Simulation summary

## ErNiNpO6 (erbium nickel neptunium oxide) (space group P-31c)
HSE06 results
remark: 4f levels left out
theoretical minimum direct band gap: 2.54 eV
theoretical band gap with SOC: 2.29 eV